Q: What does rev-vdW-DF2 give for CGe2Si (P-6m2, hexagonal)?
A: The volume of the conventional unit cell (4 atoms) is 82.36 Å³ and the volume per atom is 20.59 Å³.

Task: estimate the MACE-MPA-0 (machine-learned potential) result for La4Y2O9 (lanthanum yttrium oxide) (R3, rhombohedral).
Answer: cell volume V (hexagonal axes) 706.4 Å³ and number of formula units Z 3

Task: estimate the r2SCANh result for La3Si2 (lanthanum silicide) (P4/mbm, tetragonal).
Answer: unit cell volume 284.2 Å³ and number of atoms in the cell 10

Q: What does r2SCAN+rVV10 give for MnSe (manganese selenide) (P4/nmm, tetragonal)?
A: The volume of the unit cell is 92.56 Å³, the number of atoms in the cell is 4 and the volume per atom is 23.14 Å³.

Task: estimate the r²SCAN result for Mo4GaGe (molybdenum gallium germanide) (P4/mmm, tetragonal).
Answer: volume of the conventional unit cell 91.14 Å³ and number of formula units Z 1

Task: estimate the GGA-PBEsol result for BeHg3STe3 (Amm2, orthorhombic).
Answer: volume of the conventional unit cell (16 atoms) 461.4 Å³ and volume per atom 28.84 Å³

Q: What does GGA-PBEsol give for HfO2 (hafnium oxide) (C2/m, monoclinic)?
A: The unit cell volume (Z = 8) is 345.8 Å³.

Q: What does r2SCAN+U+rVV10 give for K2PbCoCl6 (potassium lead cobalt chloride) (P-1, triclinic)?
A: The cell volume V is 271.6 Å³ and the number of atoms in the cell is 10.

Task: estimate the r2SCAN+D3(BJ) result for BrCaO (C2/m, monoclinic).
Answer: cell volume V 257.1 Å³ and number of formula units Z 4

Task: estimate the r²SCAN result for TiGeRuO6 (P21).
Answer: unit-cell volume 727.9 Å³, number of formula units Z 8 and volume per atom 10.11 Å³

Q: What does HSE06 give for the Cr-W-Rh compound Cr2WRh9 (P-3m1, trigonal) (remark: doubtful)?
A: The conventional cell volume (12 atoms) is 164.3 Å³.

Task: estimate the r²SCAN result for the V-Mo compound VMo4 (C2/m, monoclinic).
Answer: cell volume V (Z = 2) 151.4 Å³ and volume per atom 15.14 Å³

Q: What does r²SCAN give for Sr2IrPd3Ge4 (P-4m2)?
A: The cell volume (Z = 1) is 194.4 Å³ and the volume per atom is 19.44 Å³.

Task: estimate the PBEsol+SOC result for AlBPSb (P3m1, trigonal).
Answer: unit-cell volume 77.36 Å³, number of atoms in the cell 4 and volume per atom 19.34 Å³

Task: estimate the MACE-MPA-0 (machine-learned potential) result for RbAuSe (rubidium gold selenide) (Cmcm, orthorhombic).
Answer: unit cell volume (Z = 4) 418.5 Å³

Q: What does r²SCAN give for the Fe-Co-Cd compound Fe14CoCd (Cmmm, orthorhombic)?
A: The unit cell volume (Z = 2) is 390.3 Å³.

Q: What does r²SCAN give for the Pt-Ag-Au compound PtAgAu2 (P4/mmm, tetragonal)?
A: The unit cell volume is 67.20 Å³ and the number of atoms in the cell is 4.

Q: What does r2SCAN+rVV10 give for C18H18N2O8 (P-1, triclinic)?
A: The unit cell volume is 402.5 Å³, the number of formula units Z is 1 and the volume per atom is 8.750 Å³.

Task: estimate the MACE-MPA-0 (machine-learned potential) result for MgS2Te2Zn3 (C2, monoclinic).
Answer: unit cell volume 406.9 Å³ and number of formula units Z 2

Task: estimate the PET-OMat-S (machine-learned potential) result for the Mn-Co-Ni compound MnCo2Ni (P4mm, tetragonal).
Answer: unit cell volume (Z = 1) 43.93 Å³

Q: What does MACE-MPA-0 (machine-learned potential) give for GeS4V (I41md, tetragonal)?
A: The unit-cell volume is 452.7 Å³, the number of formula units Z is 4 and the volume per atom is 18.86 Å³.

Q: What does HSE12 give for La3FeRu2Co6 (C2/m)?
A: The cell volume V (24 atoms) is 476.4 Å³ and the volume per atom is 19.85 Å³.

Q: What does r²SCAN give for PbF3 (lead fluoride) (P42/mcm, tetragonal)?
A: The volume of the unit cell is 254.1 Å³ and the number of atoms in the cell is 16.

Q: What does vdW-DF3-opt2 give for the Mg-Rh-Al compound Mg2RhAl3 (R-3m, rhombohedral)?
A: The volume of the unit cell (hexagonal axes) is 301.4 Å³ and the number of atoms in the cell is 18.

Q: What does HSE06 give for ClHN2Sr4 (R-3m, rhombohedral)?
A: The unit-cell volume (hexagonal axes, Z = 3) is 513.8 Å³.

Task: estimate the r²SCAN result for GeSc4Te3 (Pm-3m, cubic).
Answer: cell volume 194.5 Å³ and number of atoms in the cell 8

Q: What does r²SCAN give for Sc6AsP2Sb3 (C2/m)?
A: The volume of the unit cell (Z = 2) is 532.7 Å³.

Q: What does PET-MAD-S 1.6 (machine-learned potential) give for the W-Mo compound WMo (Cmmm, orthorhombic)?
A: The conventional cell volume is 190.7 Å³ and the number of formula units Z is 6.

Q: What does r²SCAN give for the Ba-Ca-Pt-Cd compound Ba4CaPtCd2 (Fmmm, orthorhombic)?
A: The unit-cell volume is 2567 Å³ and the number of formula units Z is 8.

Task: estimate the GGA-PBEsol result for InGaSb2 (indium gallium antimonide) (Cc, monoclinic).
Answer: cell volume V 1010 Å³ and number of formula units Z 8

Task: estimate the GGA-PBE result for PbAl2HfO6 (lead aluminum hafnium oxide) (R32, rhombohedral).
Answer: unit cell volume (hexagonal axes) 323.4 Å³, number of atoms in the cell 30 and volume per atom 10.78 Å³

Q: What does GGA-PBE give for Hf3NbO8 (hafnium niobium oxide) (Pmm2, orthorhombic)?
A: The volume of the conventional unit cell is 133.5 Å³, the number of formula units Z is 1 and the volume per atom is 11.13 Å³.